Calculated properties

With r2SCAN+rVV10, we obtain for C12H16Cl4N2O6Pt (P-1, triclinic) a mean Bader basin volume (N) of 12.8 Å³, a mean Bader basin volume (H) of 3.8 Å³, a mean Bader basin volume (Pt) of 19.9 Å³, a mean Bader basin volume (C) of 9.1 Å³, a mean Bader basin volume (O) of 17.6 Å³ and a mean Bader basin volume (Cl) of 30.0 Å³.
With DFT (r2SCAN), we obtain for Ga2 Pd1 Tm1 (Cmcm, orthorhombic) a mean Bader basin volume (Tm) of 15.5 Å³, a mean Bader basin volume (Pd) of 21.0 Å³ and a mean Bader basin volume (Ga) of 17.3 Å³.
With r2SCAN+U+rVV10, we obtain for Cs3Fe2I8 (C2/m) a mean Bader basin volume (Cs) of 42.0 Å³, a mean Bader basin volume (Fe) of 15.0 Å³ and a mean Bader basin volume (I) of 55.0 Å³.
Calculations on LaTeS (P4/nmm) with r2SCAN+rVV10 yield a mean Bader basin volume (La) of 21.6 Å³, a mean Bader basin volume (Te) of 29.8 Å³ and a mean Bader basin volume (S) of 29.6 Å³.
Calculations on Ir1 P2 Zr6 (P-62m, hexagonal) with DFT (r2SCAN) yield a mean Bader basin volume (Zr) of 16.4 Å³, a mean Bader basin volume (Ir) of 26.9 Å³ and a mean Bader basin volume (P) of 24.0 Å³.
With DFT (r2SCAN), we obtain for BaPtAl (Pnma) a mean Bader basin volume (Ba) of 28.5 Å³, a mean Bader basin volume (Pt) of 39.2 Å³ and a mean Bader basin volume (Al) of 14.0 Å³.
Calculations on Mg6 Pd5 Sb1 (Immm, orthorhombic) with DFT (r2SCAN) yield a mean Bader basin volume (Mg) of 5.7 Å³, a mean Bader basin volume (Pd) of 27.1 Å³ and a mean Bader basin volume (Sb) of 31.9 Å³.
Calculations on Ga8 In3 Zn3 (Immm, orthorhombic) with DFT (r2SCAN) yield a mean Bader basin volume (Zn) of 16.0 Å³, a mean Bader basin volume (In) of 22.8 Å³ and a mean Bader basin volume (Ga) of 18.9 Å³.
Calculations on FrZnF3 (Pm-3m) with DFT (r2SCAN) yield a mean Bader basin volume (Fr) of 29.8 Å³, a mean Bader basin volume (Zn) of 9.4 Å³ and a mean Bader basin volume (F) of 13.0 Å³.
Calculations on Ca6 Ir1 Pt1 (P-31c, trigonal) with DFT (r2SCAN) yield a mean Bader basin volume (Ca) of 22.8 Å³, a mean Bader basin volume (Ir) of 70.8 Å³ and a mean Bader basin volume (Pt) of 64.9 Å³.
With DFT (r2SCAN), we obtain for Al4 La2 O9 (Pbam, orthorhombic) a mean Bader basin volume (La) of 19.3 Å³, a mean Bader basin volume (Al) of 3.4 Å³ and a mean Bader basin volume (O) of 14.4 Å³.
With r2SCAN+U+rVV10, we obtain for Au1 Fe1 I4 (I-4, tetragonal) a mean Bader basin volume (Fe) of 14.3 Å³, a mean Bader basin volume (Au) of 28.3 Å³ and a mean Bader basin volume (I) of 44.1 Å³.
Calculations on Al3 C3 Gd1 (P63/mmc, hexagonal) with DFT (r2SCAN) yield a mean Bader basin volume (Gd) of 14.9 Å³, a mean Bader basin volume (Al) of 4.5 Å³ and a mean Bader basin volume (C) of 20.1 Å³.
Calculations on Ag2BeSnSe4 (I-42m) with r2SCAN+rVV10 yield a mean Bader basin volume (Ag) of 22.9 Å³, a mean Bader basin volume (Be) of 2.5 Å³, a mean Bader basin volume (Sn) of 21.3 Å³ and a mean Bader basin volume (Se) of 30.8 Å³.
With DFT (r2SCAN), we obtain for Zr3As (P42/n) a mean Bader basin volume (Zr) of 19.5 Å³ and a mean Bader basin volume (As) of 24.7 Å³.
With DFT (r2SCAN), we obtain for Al2 O9 Sb1 Sr3 (P-3m1, trigonal) a mean Bader basin volume (Sr) of 15.0 Å³, a mean Bader basin volume (Al) of 3.2 Å³, a mean Bader basin volume (Sb) of 8.2 Å³ and a mean Bader basin volume (O) of 12.6 Å³.
Calculations on Pb1 S2 (I4/mcm, tetragonal) with DFT (r2SCAN) yield a mean Bader basin volume (Pb) of 23.6 Å³ and a mean Bader basin volume (S) of 23.9 Å³.
With DFT (r2SCAN), we obtain for Co1 Cr1 Li2 S4 (C2/m, monoclinic) a mean Bader basin volume (Li) of 3.5 Å³, a mean Bader basin volume (Co) of 9.3 Å³, a mean Bader basin volume (Cr) of 9.3 Å³ and a mean Bader basin volume (S) of 23.6 Å³.
Calculations on C10H9N3OS (P-1) with r2SCAN+rVV10 yield a mean Bader basin volume (C) of 9.9 Å³, a mean Bader basin volume (H) of 5.1 Å³, a mean Bader basin volume (O) of 16.5 Å³, a mean Bader basin volume (N) of 12.8 Å³ and a mean Bader basin volume (S) of 31.8 Å³.
With r2SCAN+rVV10, we obtain for Au1 S2 Sb1 (P-1, triclinic) a mean Bader basin volume (Au) of 27.2 Å³, a mean Bader basin volume (Sb) of 24.9 Å³ and a mean Bader basin volume (S) of 25.0 Å³.
With r2SCAN+rVV10, we obtain for K2FeSe2 (Ibam) a mean Bader basin volume (K) of 22.4 Å³, a mean Bader basin volume (Fe) of 13.6 Å³ and a mean Bader basin volume (Se) of 41.6 Å³.
With DFT (r2SCAN), we obtain for Ni1 Ti1 (P31m, trigonal) a mean Bader basin volume (Ti) of 10.3 Å³ and a mean Bader basin volume (Ni) of 16.4 Å³.
Calculations on MnIn2O5 (Pnma) with r2SCAN+U yield a mean Bader basin volume (Mn) of 6.7 Å³, a mean Bader basin volume (In) of 11.9 Å³ and a mean Bader basin volume (O) of 12.1 Å³.
With DFT (r2SCAN), we obtain for Ba3 Rh4 Zn4 (I-43m, cubic) a mean Bader basin volume (Ba) of 26.5 Å³, a mean Bader basin volume (Rh) of 22.2 Å³ and a mean Bader basin volume (Zn) of 19.1 Å³.